DFT results

Within r²SCAN, Mn2Pd4As (P-4m2) is found to have a conventional cell volume of 111.5 Å³ and a number of formula units Z of 1.